Compound & Symmetry & System & Functional & Adsorption energy of atomic sulfur at the GGA-RPBE level [eV] \\
\hline
hexagonal scandium nickel phosphide Sc₂Ni₁₂P₇(101̄0) surface & P6̄ & slab: large & RPBE & -1.80 \\